Calculated properties

* L12 Ni₃Ti: BEEF-vdW volume of the unit cell 47.51 Å³, number of atoms in the cell 4
* Co₇Pt₆ (space group R3̄m): r2SCAN unit cell volume (hexagonal axes, Z = 3) 509.3 Å³
* Pt₈Sc (space group I4/mmm): r2SCAN volume of the unit cell 278.7 Å³, number of atoms in the cell 18
* Cd₂MgO₆Zn₃ (space group P31m): LDA unit cell volume (Z = 1) 154.3 Å³, volume per atom 12.86 Å³